First-principles data

Compound & Space group & Functional & Remark & Result \\
\hline
Ge$_{2}$N$_{2}$O & Cmc2$_{1}$, orthorhombic & DFT-r2SCAN & - & unit cell volume (Z = 4) 276.0 Å³ \\
wurtzite GaSb & P63mc & PET-MAD-S 1.6 (machine-learned potential) & - & cell volume 115.7 Å³; number of atoms in the cell 4 \\
ordered Sn$_{0.375}$Si$_{0.625}$ & R3, rhombohedral & DFT-PBE & - & cell volume (hexagonal axes, 24 atoms) 549.9 Å³ \\
ScGaN2 & R-3m & PET-OMat-S (machine-learned potential) & - & cell volume (hexagonal axes) 128.0 Å³; number of atoms in the cell 12; volume per atom 10.67 Å³ \\
Mn3O4 & Fdd2 & PET-OMat-S (machine-learned potential) & doubtful & conventional cell volume 669.3 Å³; number of formula units Z 8 \\
geikielite (MgTiO3) & R-3 & SevenNet-l3i5+D3(BJ) (machine-learned potential) & - & unit-cell volume (hexagonal axes, Z = 6) 308.8 Å³ \\
Zr$_{2}$HfN & Cmc2$_{1}$, orthorhombic & BEEF-vdW & - & unit cell volume (16 atoms) 287.3 Å³ \\
MgSr$_{3}$O & Pm$\bar{3}$m, cubic & PET-OMAD-S (machine-learned potential) & - & unit cell volume 142.9 Å³; number of atoms in the cell 5 \\
HfTe$_{5}$ (hafnium pentatelluride) & Cmcm, orthorhombic & rev-vdW-DF2 & - & unit cell volume 799.7 Å³; number of atoms in the cell 24; volume per atom 33.32 Å³ \\
Pd3AgCoIn & P3m1 & DFT-PBE & - & unit-cell volume (Z = 1) 96.33 Å³; volume per atom 16.05 Å³ \\
EuCd$_{2}$P$_{2}$ & P-3m1, trigonal & DFT-r2SCAN & - & cell volume (Z = 1) 115.3 Å³ \\
CTe$_{2}$ (carbon ditelluride) & Pbcn, orthorhombic & PBEsol+D3 & - & unit-cell volume (12 atoms) 355.2 Å³ \\
AuLaBa$_{2}$ & Pmmn, orthorhombic & DFT-PBEsol & - & volume of the conventional unit cell (Z = 2) 332.7 Å³ \\
Al$_{2}$ZnNaN$_{3}$ & Pbam, orthorhombic & DFT-r2SCAN & - & volume of the unit cell (Z = 8) 639.5 Å³ \\
Sr2ZrSnO6 & P4/m & DFT-PBE & - & unit-cell volume (Z = 1) 142.3 Å³ \\
Ca$_{2}$LiRbI$_{6}$ & P$\bar{1}$, triclinic & r2SCAN+rVV10 & - & conventional cell volume 834.2 Å³; number of formula units Z 2; volume per atom 41.71 Å³ \\
Ag12In3Sn & P4/mmm & TM & - & unit cell volume (Z = 1) 286.4 Å³ \\
VO(AsO$_{4}$) (vanadyl arsenate) & P4/n, tetragonal & r2SCAN+U & - & cell volume V (14 atoms) 167.4 Å³ \\
MoSiC$_{2}$ & Pmn2$_{1}$, orthorhombic & MACE-MPA-0 (machine-learned potential) & - & unit-cell volume (Z = 2) 92.78 Å³ \\
Ca2FeIrO6 & P21/c & r2SCAN+U & - & volume of the unit cell 227.4 Å³; number of formula units Z 2 \\
Pd$_{2}$RhY$_{6}$ & P2$_{1}$/c, monoclinic & DFT-r2SCAN & - & volume of the unit cell (18 atoms) 485.1 Å³; volume per atom 26.95 Å³ \\
klockmannite copper(II) selenide & - & DFT-r2SCAN & - & unit cell volume 238.3 Å³; number of formula units Z 6; volume per atom 19.86 Å³ \\
Y$_{2}$GeCl$_{2}$ & R$\bar{3}$m, rhombohedral & r2SCAN+rVV10 & - & volume of the conventional unit cell (hexagonal axes) 394.5 Å³; number of formula units Z 3; volume per atom 26.30 Å³ \\
MoVN$_{2}$ & Pmm2, orthorhombic & PET-OMat-S (machine-learned potential) & - & volume of the conventional unit cell 37.68 Å³; number of atoms in the cell 4 \\
SeP2O6F2 & P-3 & r2SCAN+D3(BJ) & - & unit-cell volume 141.4 Å³; number of atoms in the cell 11; volume per atom 12.85 Å³ \\
Si$_{3}$C$_{2}$Ge & P3m1, trigonal & PET-OMAD-S (machine-learned potential) & - & volume of the unit cell 156.0 Å³; number of formula units Z 2; volume per atom 13.00 Å³ \\
Zr2AlN & C2/m & DFT-r2SCAN & - & unit cell volume 131.4 Å³; number of formula units Z 2; volume per atom 16.42 Å³ \\
RuRb$_{2}$ClBr$_{5}$ & I4mm, tetragonal & DFT-PBEsol & - & volume of the conventional unit cell (18 atoms) 535.8 Å³ \\
NiHg$_{2}$Rb$_{3}$F$_{9}$ & P$\bar{3}$m1, trigonal & r2SCAN+U & - & unit-cell volume (15 atoms) 250.4 Å³; volume per atom 16.69 Å³ \\
Ga$_{3}$La$_{2}$C & Imm2, orthorhombic & DFT-HSE06 & - & volume of the unit cell (Z = 2) 247.0 Å³ \\
Zr3WSi2 & Fmm2 & PET-OMAD-S (machine-learned potential) & - & unit-cell volume 417.9 Å³; number of formula units Z 4 \\
AuNaSe$_{2}$ & P4/mbm, tetragonal & HSEsol & - & unit cell volume 191.4 Å³; number of formula units Z 2; volume per atom 23.93 Å³ \\